First-principles data

- intermetallic Ti2TaBi in #123: DFT-LDA cell volume V (Z = 1) 71.31 Å³, volume per atom 17.83 Å³
- LiAl7As6S2 in #26: r2SCAN+rVV10 unit-cell volume 705.0 Å³, number of atoms in the cell 32
- LiNb12C9O6 in #12: r2SCAN meta-GGA unit cell volume 648.5 Å³, number of atoms in the cell 56
- NiAs-type ScTe in #194: r2SCAN meta-GGA volume of the unit cell 102.6 Å³, number of formula units Z 2
- intermetallic V2MnAl in #71: r2SCAN meta-GGA conventional cell volume 109.2 Å³, number of formula units Z 2, volume per atom 13.65 Å³
- intermetallic AgCu3Au3 in #107: HSE06 hybrid DFT unit cell volume (Z = 2) 213.4 Å³, volume per atom 15.24 Å³
- Ba(XeF2)5(AsF6)2 in #69: HSE06 hybrid DFT unit cell volume (120 atoms) 2366 Å³, volume per atom 19.72 Å³
- intermetallic AuAl in #62: r2SCAN meta-GGA cell volume V 138.1 Å³, number of atoms in the cell 8